- Cs3AsS4 [Pnma, no. 62], holmium substitutional on cesium (HoCs), Wyckoff 8d, x = 0.04, y = 0.54, z = 0.3: HSE06 (remark: 4f levels left out) charge-state transition level (2+/0) referenced to the VBM 1.97 eV, charge-state transition level (2+/0) under the CBM 1.50 eV
- β-BaZrF6, fluorine vacancy defect (VF), 16o position, fractional coordinates 0.19, 0.13, 0.75: r2SCAN with HSE06 band edges charge-state transition level (1+/0) referenced to the VBM 7.70 eV, charge-state transition level (1+/0) under the CBM 1.01 eV, charge-state transition level (0/1-) referenced to the VBM 8.37 eV